First-principles data

r2SCAN+rVV10 with HSE06 band edges run on Fm-3m Ag(100) on Fm-3m NdN(100) (remark: this method failed a lab check: a barrier's change between two metals on one substrate; 4f levels left out) finished: electron barrier = -0.313 eV, hole barrier = 0.808 eV
r2SCAN meta-GGA run on Zn₃AgY₂ (Fmmm, orthorhombic) finished: mean Bader basin volume (Y) = 16.5 Å³, mean Bader basin volume (Ag) = 25.9 Å³, mean Bader basin volume (Zn) = 21.4 Å³